Task: estimate the r2SCAN+U and HSE06 result for CsVO(PO4) in P212121.
Answer: elastic constant (C44) 15.9 GPa, elastic constant (C55) 22.0 GPa and elastic constant (C66) 11.9 GPa

Q: What does r2SCAN+rVV10 give for Fm-3m YP(100) on Imma SiB3(010)?
A: The shortest distance across is 2.18 Å and the interface dipole is -0.24 eV.